Computed values

compound	symmetry	functional	result
Fe2Cs3I8	C2/m	r2SCAN+U+rVV10	energy above hull 52 meV/atom; states at Fermi level 0.20 per eV per atom; unenhanced Sommerfeld coefficient 6.1 mJ/(mol K²); density 4.25 g/cm³; formation energy with spin-orbit coupling -0.994 eV/atom
Np3Se4	I-43d	DFT (r2SCAN)	energy above hull 16 meV/atom; cohesive energy 5.22 eV/atom; states at Fermi level 0.45 per eV per atom; unenhanced Sommerfeld coefficient 7.49 mJ/(mol K²); density 9.72 g/cm³; formation energy with spin-orbit coupling -1.804 eV/atom